[DFT-PBE] Rb2PtS2 in Immm: volume of the unit cell (10 atoms) = 272.4 Å³
[r²SCAN+rVV10] Ca2TiS4 in Pnma: unit cell volume (Z = 4) = 712.0 Å³